Simulation summary

| Crystal | Symmetry | Theory | Result |
|---|---|---|---|
| orthorhombic CuSr2F6 | Cmce | DFT (r2SCAN) | rms displacement along one axis at 0 K (Sr) 0.040 Å; rms displacement along one axis at 0 K (Cu) 0.044 Å; rms displacement along one axis at 0 K (F) 0.068 Å |
| TaSeO5 | P1 | DFT (r2SCAN) | hole mass (at 12° from a) 4.4 m_e; hole mass (at 17° from the normal to the ac plane) 8.9 m_e; hole mass (at 20° from c) 16 m_e |